First-principles data

Crystal	Space group	Theory	50 K vibrational entropy [J/(mol K)]	100 K vibrational entropy [J/(mol K)]	200 K vibrational entropy [J/(mol K)]	298 K vibrational entropy [J/(mol K)]	600 K vibrational entropy [J/(mol K)]	1000 K vibrational entropy [J/(mol K)]	observed
RbNbO3	P4mm	r2SCAN meta-GGA	13.5	40.0	87.0	124.0	200.5	261.5	-
Ba1 O6 Pt1 Rh1	P312	r2SCAN meta-GGA	23.4	61.2	134.1	196.2	331.2	441.0	-
Ba2 O1 Sb2 Zn2	P6_3/mmc	r²SCAN+rVV10	37.8	106.4	205.1	269.5	387.8	476.0	-
Ba2CoGe2O7	P-421m	r²SCAN+U	30	91	202	288	469	614	-
Ca4MgAu	F-43m	r2SCAN meta-GGA	41.4	104.4	193.8	250.8	353.4	429.6	-
RhIn3	P42/mnm	r2SCAN meta-GGA	33.6	77.6	137.6	175.6	244.0	294.8	-
low-cristobalite AlPO4	C2221	r2SCAN meta-GGA	9.6	26.4	61.8	93.0	169.2	237.0	AlPO4 (phase not stated): standard entropy = 91 J/(mol K) (298 K)
Na2 Pd1 Se2	Cmc2_1	r2SCAN meta-GGA	23.5	70.5	142.0	188.5	274.0	337.0	-
Al1 Cr3 Mn2 Se8	R-3m	r2SCAN meta-GGA	39	140	321	447	682	858	-
Mo3 S6 Te2 W1	P-6m2	r²SCAN+rVV10	22	79	202	299	493	643	-
Ag3 Cl8 Sn1	C222	r²SCAN+rVV10	86	202	370	480	684	835	-
Pd1 Sb1 Se1	P2_13	r2SCAN meta-GGA	13.2	42.0	85.5	113.7	165.0	202.8	-